crystal, space group, case, method, remark, total magnetic moment per atom [μB/atom]
Zr3TaFe8, R3m, -, r2SCAN, -, 1.22
triclinic AgTa2F12, P-1, -, r2SCAN+D4, the magnetic order is undecided, 0.07
orthorhombic Sc3AgGa, Cmcm, -, r2SCAN, -, 0.30
monoclinic ZnCrF5, C2/c, -, r2SCAN+U, -, 0.43
rhombohedral Fe3GaN, R-3m, -, r2SCAN, -, 0.00
Mn3Si, Fm-3m, -, PBEsol, in its own antiferromagnetic order, 0.00
Ca2Cu2US5, C2/m, -, r2SCAN, -, 0.20
cubic Ag3Sn, Fm-3m, -, r2SCAN, -, 0.00
Ta4Co3Ir3Al6, C2, -, PBEsol, -, 0.14
TlCu2PdBr8, P2/m, -, r2SCAN+rVV10, -, 0.00
monoclinic ZrSn7O16, P2/m, -, HSE06, -, 0.00
tetragonal Ti2NbSe, P4/nmm, -, r2SCAN, the magnetic order is undecided, 0.00
ZnNi2O4, I41/amd, -, r2SCAN+U, -, 0.29
triclinic SrMo2O6, P1, -, r2SCAN, -, 0.00
monoclinic NiV2O6, C2/c, -, r2SCAN+U, -, 0.22
NiPd12Au6, R-3, -, r2SCAN, -, 0.19
Mg4CoFe10O20, I41/a, -, r2SCAN+U, -, 1.34
tetragonal Ti3Pd2Zn, P4mm, -, r2SCAN, -, 0.17
HfCrRuAl, F-43m, spins parallel, MN12-SX, -, 0.75
hexagonal VPd3, P63/mmc, -0.75% equibiaxial strain in (0001), PBEsol, -, 0.25
pseudobrookite-type Sc2TiO5, -, -, r2SCAN, -, 0.00
orthorhombic Cd(HF)F2·H2O, Cmc21, -, HSE06+D3, -, 0.00
tetragonal Ti4VC4N, I4/m, -, r2SCAN, -, 0.00
tetragonal MnPaSi2O8, I-4m2, -, r2SCAN+U, -, 0.33